First-principles data

HSE predicts that a Si-for-Al substitution in rhombohedral GaAlO3 (#155) has a transition level ε(0/1+) measured from the VBM of 6.00 eV and a transition level ε(0/1+) measured down from the CBM of 0.03 eV.